Computed values

triclinic ZnLuGaSe₂STe in No. 1
functional: HISS
bulk modulus: 27 GPa